Computed values

Q: What does PBEsol+DMFT give for tetragonal Co4Cu3 (I4/mmm) (-3% uniaxial strain parallel to [100])?
A: The γ is 85.89 mJ/(mol K²).

Q: What does PBEsol+DMFT give for rhombohedral NiCu (R-3m)?
A: The γ is 13.436 mJ/(mol K²).

Q: What does PBEsol+DMFT give for tetragonal LaRh2PdB (P4/mmm)?
A: The γ is 1.265 mJ/(mol K²).

Task: estimate the PBEsol+DMFT result for Nb (-1.6% biaxial strain parallel to (110)).
Answer: γ 4.040 mJ/(mol K²)
When unstrained Nb (bcc, Im-3m) is measured, the Sommerfeld coefficient is 7.79 mJ/(mol K²).

Q: What does PBEsol+DMFT give for a (001) slab of ErTiGe (ca. 8 Å thick, outermost erbium exchanged for gadolinium)?
A: The γ is 8.883 mJ/(mol K²).

Q: What does PBEsol+DMFT give for ZrNi4S4 (I-42m)?
A: The γ is 61.173 mJ/(mol K²).

Q: What does PBEsol+DMFT give for tetragonal Mg2HfZrRh2Ga2 (P-4m2) (P-4m2-ordered, unlike-pair fraction 33%)?
A: The γ is 7.048 mJ/(mol K²).

Task: estimate the PBEsol+DMFT result for Ti6CuTe2 (P-62m).
Answer: γ 15.309 mJ/(mol K²)